Calculated properties

crystal  symmetry  case  theory  remark  result
PtGe64  R-3m  interstitial Rh  a hydrogen-like model (on r²SCAN's band mass)  a hydrogen-like estimate  donor ionization energy 0.00 eV; deepest defect level measured from the nearest band edge 0.00 eV
Ca6Ge2O  P2_1/c  interstitial hydrogen (H_i)  r²SCAN, against HSE06's band edges  -  donor ionization energy 0.07 eV; deepest defect level measured from the nearest band edge 0.07 eV; EA − EV 0.77 eV; ΔE_form(H_i, q = +1) at the VBM -0.69 eV
Cs2K2PdTe2Cl2  Pbam  interstitial hydrogen (H_i)  r²SCAN+rVV10, against HSE06's band edges  -  donor ionization energy 0.66 eV; deepest defect level measured from the nearest band edge 0.66 eV; ΔE_form(H_i, q = +1) at the VBM 1.09 eV
Hf3TiO8  P-1  interstitial copper (Cu_i)  r²SCAN, against HSE06's band edges  -  donor ionization energy 0.67 eV; deepest defect level measured from the nearest band edge 2.24 eV
Mg2AsN3  Cmc2_1  interstitial chlorine (Cl_i)  r²SCAN, against HSE06's band edges  -  donor ionization energy 1.54 eV; EA − EV 2.62 eV; deepest defect level measured from the nearest band edge 1.54 eV
Cu2CdGeSeS3  Cm  interstitial magnesium (Mg_i)  r²SCAN, against HSE06's band edges  -  donor ionization energy 0.56 eV; deepest defect level measured from the nearest band edge 0.56 eV
Cs4PdTe2Cl2  Cmmm  interstitial hydrogen (H_i)  r²SCAN+rVV10, against HSE06's band edges  -  donor ionization energy 0.49 eV; EA − EV 1.00 eV; deepest defect level measured from the nearest band edge 0.49 eV; ΔE_form(H_i, q = +1) at the VBM 1.14 eV
SiO2  Ibam  antimony-on-silicon substitution (Sb_Si)  r²SCAN, against HSE06's band edges  -  donor ionization energy 4.29 eV; EA − EV 4.01 eV; deepest defect level measured from the nearest band edge 3.62 eV; peak emission energy Eem of the defect 2.77 eV; classical capture barrier 1.56 eV